Computed values

Sr3Lu4O9 in R3 | DFT-r2SCAN | theoretical density 7.43 g cm⁻³ | decomposition energy ΔEd (compound minus competing phases) 69 meV/atom | cohesive energy of the solid 6.46 eV atom⁻¹